{"compound": "orthorhombic In2LiSbO6", "space_group": "Pmn21", "method": "r2SCAN", "cell volume V (Z = 2) [Å³]": 244.4}
{"compound": "Mo5Si3C", "space_group": "P63/mcm", "method": "r2SCAN", "cell volume V [Å³]": 238.7, "number of formula units Z": 2, "volume per atom [Å³]": 13.26}
{"compound": "Ca3LaAlAs4", "space_group": "P21/c", "method": "r2SCAN", "cell volume V (Z = 8) [Å³]": 1890}
{"compound": "ZrW2SSe5", "space_group": "Cm", "method": "rVV10", "cell volume V [Å³]": 408.1, "number of atoms in the cell": 18}
{"compound": "orthorhombic chromium dioxide (CrO2)", "space_group": "Pmmn", "method": "r²SCAN+rVV10", "cell volume V (Z = 2) [Å³]": 61.86}
{"compound": "tetragonal La-Sn-Pb compound LaSnPb2", "space_group": "P4/mmm", "method": "PBEsol", "cell volume V (4 atoms) [Å³]": 113.0}
{"compound": "triclinic NbSbO4", "space_group": "P-1", "method": "r2SCAN", "cell volume V (24 atoms) [Å³]": 334.6, "volume per atom [Å³]": 13.94}
{"compound": "rhombohedral lithium tin tungsten oxide Li2SnWO6", "space_group": "R3", "method": "PET-OMat-S (machine-learned potential)", "cell volume V (hexagonal axes, 30 atoms) [Å³]": 325.8}
{"compound": "tetragonal VBrCl", "space_group": "I41md", "method": "r²SCAN+U", "cell volume V [Å³]": 589.0, "number of atoms in the cell": 24}
{"compound": "rhombohedral cesium lithium manganese oxide CsLi2MnO4", "space_group": "R3m", "method": "r²SCAN+U", "cell volume V (hexagonal axes, 48 atoms) [Å³]": 767.0}
{"compound": "tetragonal sodium gallium vanadium oxide NaGaVO4", "space_group": "I-4", "method": "HSE06", "cell volume V [Å³]": 212.9, "number of formula units Z": 2}
{"compound": "monoclinic titanium tin selenide TiSn2Se6", "space_group": "C2/m", "method": "PBE+D3(BJ)", "cell volume V [Å³]": 430.7, "number of atoms in the cell": 18, "volume per atom [Å³]": 23.93}
{"compound": "rhombohedral indium gallium phosphide InGa2P3", "space_group": "R3", "method": "PBEsol", "cell volume V (hexagonal axes, Z = 6) [Å³]": 795.2}
{"compound": "Zr3Si3N8", "space_group": "R3", "method": "r2SCAN", "cell volume V (hexagonal axes, Z = 3) [Å³]": 496.9}
{"compound": "rhombohedral Be4HgS2Te3", "space_group": "R3m", "method": "r2SCAN", "cell volume V (hexagonal axes, Z = 3) [Å³]": 642.1}
{"compound": "tetragonal platinum palladium nickel silicide PtPdNi2Si2", "space_group": "P4mm", "method": "PBEsol", "cell volume V [Å³]": 74.81, "number of formula units Z": 1}
{"compound": "tetragonal Sc-Mg-In compound Sc4Mg3In", "space_group": "I4/mmm", "method": "r2SCAN", "cell volume V [Å³]": 364.5, "number of atoms in the cell": 16}
{"compound": "orthorhombic rubidium scandium hafnium oxide RbScHf2O6", "space_group": "Amm2", "method": "r2SCAN", "cell volume V [Å³]": 276.2, "number of formula units Z": 2}
{"compound": "orthorhombic hafnium tungsten oxide HfWO5", "space_group": "Pmm2", "method": "r2SCAN", "cell volume V [Å³]": 197.4, "number of formula units Z": 2}
{"compound": "V4AlMo3", "space_group": "Fmmm", "method": "PBEsol", "cell volume V [Å³]": 449.3, "number of atoms in the cell": 32}
{"compound": "trigonal cesium lutetium hafnium oxide CsLuHf2O6", "space_group": "P-31m", "method": "r2SCAN", "cell volume V [Å³]": 199.2, "number of formula units Z": 1}
{"compound": "cubic Y-Ti-Pt-Pd compound YTiPtPd", "space_group": "F-43m", "method": "r2SCAN", "cell volume V (Z = 4) [Å³]": 295.6}
{"compound": "rhombohedral platinum sulfide Pt3S8", "space_group": "R-3", "method": "PBEsol", "cell volume V (hexagonal axes, Z = 3) [Å³]": 582.7}
{"compound": "rhombohedral magnesium hafnium hydride MgHf2H6", "space_group": "R-3m", "method": "r2SCAN", "cell volume V (hexagonal axes) [Å³]": 231.1, "number of formula units Z": 3, "volume per atom [Å³]": 8.560}
{"compound": "orthorhombic Hf-Rh-Ni-Cu compound HfRhNiCu", "space_group": "Pmmm", "method": "LDA", "cell volume V [Å³]": 52.82, "number of formula units Z": 1}
{"compound": "tetragonal SRO", "space_group": "I4/mcm", "method": "MACE-MPA-0 (machine-learned potential)", "cell volume V [Å³]": 251.0, "number of atoms in the cell": 20, "volume per atom [Å³]": 12.55}
{"compound": "rhombohedral ordered Hg0.8Zn0.2S0.4Te0.6", "space_group": "R3m", "method": "r2SCAN", "cell volume V (hexagonal axes) [Å³]": 905.0, "number of atoms in the cell": 30}
{"compound": "ScGaN2", "space_group": "R-3m", "method": "PET-OMAD-S (machine-learned potential)", "cell volume V (hexagonal axes, 12 atoms) [Å³]": 123.3}
{"compound": "rhombohedral Al3InBAs5", "space_group": "R3m", "method": "PET-OMAD-S (machine-learned potential)", "cell volume V (hexagonal axes) [Å³]": 661.8, "number of formula units Z": 3}
{"compound": "cubic cobalt(II,III) oxide", "method": "PBEsol", "cell volume V (56 atoms) [Å³]": 508.4}
{"compound": "orthorhombic lithium iron zirconium oxide LiFeZrO4", "space_group": "Imma", "method": "PBE+U", "cell volume V (Z = 4) [Å³]": 338.2, "volume per atom [Å³]": 12.08}
{"compound": "monoclinic ordered SnS0.25Se0.25Te0.5", "space_group": "Pm", "method": "rVV10", "cell volume V [Å³]": 249.1, "number of atoms in the cell": 8}